Computed values

CdCu2SiSe3S (Cm) | AMSET without the carriers' screening of phonons (r²SCAN's bands fitted to HSE06's, with spin-orbit coupling) | Seebeck coefficient with 10¹⁹ electrons per cm³ at 900 K by AMSET -230 μV/K | rate at which polar phonons scatter electrons in the pure crystal at 900 K 103.0 per ps | share of polar phonons in the pure crystal's scattering of electrons at 900 K 92 %